Calculated properties

At the r2SCAN+rVV10 and r2SCAN level, rhombohedral bismuth(III) sulfide (R-3m, no. 166) shows an electron Frohlich coupling of 0.755, an electron polaron binding of 21 meV, an electron polaron mass of 0.28 m_e, a hole Frohlich coupling of 1.17, a hole polaron binding of 34 meV and a hole polaron mass of 0.84 m_e.

According to HSE03, a neutral H interstitial in Au4Cu (C2/m) (30-atom cell) has a density of states within about 0.4 eV of the Fermi level of 0.231 states/eV per atom.

At the r²SCAN level, monoclinic Ge2LiO6Y (C2/c, no. 15) shows a distance to the next valence band of 0.07 eV.

According to r²SCAN, monoclinic Ca2Cu2Mg (C2/c, no. 15) has a nearest neighbours (Cu–Cu) of 2.43 Å, a nearest neighbours (Mg–Cu) of 2.73 Å and a nearest neighbours (Ca–Cu) of 3.07 Å.

According to r2SCAN+rVV10 shifted to the HSE06 gap, monoclinic C8H14 (P21/c, no. 14) has a refractive index at long wavelengths of 1.62, an electronic permittivity of 2.61, a refractive index at 589 nm of 1.64, a birefringence at long wavelengths of 0.110, a birefringence at 589 nm of 0.126 and a Abbe number of 42.

According to r2SCAN+rVV10, Fm-3m NaCl(100) on R-3m Sr2NI(11-20), fit 2 has a work of separation of 0.373 J/m², a shortest distance across of 2.48 Å and an interface dipole of 0.191 eV.

At the r²SCAN level, Fe3Ir (P4/mmm) shows a volume of 12.7 Å³ per atom.

According to r²SCAN, tetragonal Bi2PtRuZr2 (I-42d, no. 122) (calculated at 600 K) has a lattice thermal conductivity of 4.1 W/(m K), an isotopically pure lattice thermal conductivity of 4.1 W/(m K), a lattice thermal conductivity in 100 nm grains of 2.7 W/(m K), a lattice thermal diffusivity of 2.2 mm²/s, an isochoric heat capacity of 1.83 MJ/(m³ K) and a heat capacity weighted anharmonic linewidth percent of frequency of 1.2.

At the r²SCAN level, monoclinic KLiO5Si2 (P21, no. 4) shows an elastic constant (C11) of 93.2 GPa, an elastic constant (C12) of 30.4 GPa, an elastic constant (C13) of 13.0 GPa, an elastic constant (C22) of 121 GPa, an elastic constant (C23) of 19.7 GPa and an elastic constant (C33) of 81.3 GPa.

According to r2SCAN+rVV10, tetragonal AgIn5Te8 (P-42m, no. 111) has a hole mass (in the ab plane) of 0.65 m_e and a hole mass (along c) of 4.0 m_e.

According to r²SCAN, tetragonal Hf2MoRu (P4/mmm, no. 123) has a states at the Fermi level per eV per atom of its element (Hf 5d) of 0.54, a states at the Fermi level per eV per atom of its element (Mo 4d) of 1.52 and a states at the Fermi level per eV per atom of its element (Ru 4d) of 0.52.

According to r²SCAN, tetragonal ordered Sc3In0.5Al0.5 (P4/mmm, no. 123) has a mean interband ε2 from 800 to 2500 nm of 35.